* orthorhombic BaSrSn2Sb (barium strontium tin antimonide) (space group Imm2): r2SCAN+rVV10 field gradient Vzz (Ba) 6.03 ×10²¹ V/m², field gradient's asymmetry (Ba) 0.27, quadrupole coupling size (Ba) 34.4 MHz, highest NQR line (Ba) 17.4 MHz, field gradient Vzz (Sr) 4.54 ×10²¹ V/m², field gradient's asymmetry (Sr) 0.35
* triclinic SrAg2CuCl6 (strontium silver copper chloride) (space group P1): r2SCAN+rVV10 energy above hull 77 meV/atom, cohesive energy 3.34 eV/atom, density 3.99 g/cm³
* tetragonal Mo-Rh-Ni compound Mo2RhNi (100) (space group I4/mmm), 5.6 Å film: GGA-PBEsol density of states within about 0.2 eV of the Fermi level 1.320 states/eV per atom
* tetragonal LaRh2B2C (space group I4/mmm): r²SCAN interband ε2 (0.5 eV) 25, interband ε2 (0.75 eV) 26, interband ε2 (1 eV) 21, interband ε2 (1.25 eV) 19, interband ε2 (1.5 eV) 17, interband ε2 (2 eV) 18
* tetragonal BeAg2TiS4 (beryllium silver titanium sulfide) (space group I-42m): r²SCAN lowest optical phonon at the zone centre (negative if imaginary) 48.71 cm⁻¹, mean electronic relative permittivity 7.540, long-wavelength refractive index (mean over directions) 2.746
* trigonal Li2TeCl6 (0001) (space group P-31m): r2SCAN+D4 surface energy 0.1 J/m²
* P63mc AlN(11-20) on Pbca HfO2(010): r2SCAN+rVV10 work of separation 4.75 J/m², shortest distance across 1.76 Å, interface dipole -0.910 eV
* TaVSn2 (space group I4mm), at 3 GPa: LDA density of states within about 0.2 eV of the Fermi level 0.896 states/eV per atom, mean Fermi velocity 3.038 10⁵ m/s
* Cs4K3NaCl8 (space group R-3m): HSE06 calculated band gap 6.2 eV
* Fm-3m TiN(100) on I4/mmm CaO2(001): r2SCAN+rVV10 (remark: this method failed a lab check: work of separation) work of separation 2.01 J/m²
* Zn3I2Cl4 (space group P-4m2): r2SCAN shifted to the HSE06 gap + spin-orbit coupling refractive index at long wavelengths 1.92, electronic permittivity 3.69, refractive index at 589 nm 1.97, birefringence at long wavelengths 0.004, birefringence at 589 nm 0.003, onset of direct absorption at 1 per μm 3.47 eV
* YCrO4F (space group C2/m): r²SCAN bulk modulus 77 GPa
* SiNCl (space group Pca21): r²SCAN density 2.37 g/cm³, energy above competing phases -19 meV/atom, cohesive energy 4.95 eV/atom
* rhombohedral MgCd4S2Se3 (space group R3m), -1.5% uniaxial strain along [0001]: HSE06 calculated smallest direct gap 1.853 eV, energy relative to the unstrained cell 1.268 meV/atom, uniaxial stress, positive in tension -0.992 GPa
* tetragonal Sr2Sb2Te (space group I4/mmm): r2SCAN+rVV10 states at the Fermi level 0.19 per eV per atom
* triclinic TlCuI2Br6 (space group P-1): r2SCAN+rVV10 field gradient Vzz (I) 144 ×10²¹ V/m², field gradient's asymmetry (I) 0.34, quadrupole coupling size (I) 2389 MHz, highest NQR line (I) 702 MHz
* K2NaRuO5 (space group P31): a learned potential, harmonic, on a structure that the potential relaxed and DFT didn't lowest optical phonon at Γ (negative if imaginary) by a learned potential 50 cm⁻¹, highest phonon at Γ without the LO shift by a learned potential 851 cm⁻¹, lowest phonon among the waves that double the cell (negative if imaginary) by a learned potential 28 cm⁻¹, most imaginary phonon (negative, or 0 if there is none) by a learned potential 0 cm⁻¹, top of the phonon spectrum by a learned potential 858 cm⁻¹, mean phonon frequency by a learned potential 301 cm⁻¹
* CdTe/Hg0.6875Cd0.3125S0.125Se0.0625Te0.8125 heterojunction, coherently strained to (001)-oriented MgTe: HSE06 + spin-orbit coupling electron barrier from the first layer into the second -0.980 eV, hole barrier from the first layer into the second -0.206 eV, calculated first layer's gap 1.258 eV, calculated second layer's gap 0.072 eV
* monoclinic ScIrTe4 (scandium iridium telluride) (space group P2/m): r2SCAN+D4 net moment 0.0 μB per atom
* SrRuPb2O6 (space group R-3): HISS net moment 0.2 μB per atom
* monoclinic CuSc2TeO6 (space group Cm): r2SCAN+rVV10 density 5.24 g/cm³, energy above competing phases 99 meV/atom, cohesive energy 5.60 eV/atom, states at Fermi level 0.04 per eV per atom
* tetragonal La-Ni-Al compound LaNiAl3 (space group I4mm): SOGGA lowest optical phonon at the zone centre (negative if imaginary) 103.2 cm⁻¹
* trigonal Sc2InAl3N6 (scandium indium aluminum nitride) (space group P-3m1): r2SCANh calculated band gap 2.3 eV
* SrMgAu2Sn (space group I-4m2): r²SCAN unscreened plasma energy of free electrons 4.96 eV, lowest plasmon 9.97 eV, plasmonic quality −ε1/ε2 at 633 nm 0.39, sunlight absorbed by an opaque piece 38 %, daylight through a 10 nm film 28 %, width of hyperbolic range 0.00 eV
* monoclinic Y-Rh-Al compound Y2Rh2Al3 (space group C2/m): r²SCAN plasma frequency 3.94 eV, rms Fermi velocity 5.00 ×10⁵ m/s, resistivity times mean free path 17.2 ×10⁻¹⁶ Ω m², lowest plasma frequency 3.23 eV, highest plasma frequency 4.82 eV, resistivity times mean free path along best axis 12.8 ×10⁻¹⁶ Ω m²
* HfTaNb2C4 (space group Cmmm): r²SCAN density of states within about 0.2 eV of the Fermi level 0.323 states/eV per atom
* NaBaNbS4 (space group P21/c): r2SCAN+rVV10 mean Bader charge (Na) 0.88 e, mean Bader charge (Ba) 1.51 e, mean Bader charge (Nb) 1.93 e, mean Bader charge (S) -1.08 e
* triclinic calcium vanadate fluoride (space group P-1): r²SCAN mean Bader basin volume (Ca) 12.0 Å³, mean Bader basin volume (V) 7.3 Å³, mean Bader basin volume (O) 15.2 Å³, mean Bader basin volume (F) 17.3 Å³
* cubic neptunia (110) (space group Fm-3m), 5.6 Å film: MACE-MPA-0 (machine-learned potential) surface energy 1.3 J/m²
* monoclinic ZrPdSi3 (zirconium palladium silicide) (space group P2/m): r²SCAN interband ε2 (0.5 eV) 54, interband ε2 (0.75 eV) 54, interband ε2 (1 eV) 34, interband ε2 (1.25 eV) 28, interband ε2 (1.5 eV) 26, interband ε2 (2 eV) 23
* orthorhombic Pd2B (110)/cubic CuI (110): r2SCAN+rVV10 shortest distance across 2.03 Å, interface dipole -0.45 eV
* monoclinic Ag2Ga2SeS3 (space group C2), gallium vacancy defect: r2SCAN with HSE06 band edges unpaired electrons (charge +1) 0.00, unpaired electrons (charge 0) 1, unpaired electrons (charge -2) 1, unpaired electrons (charge -3) 0.00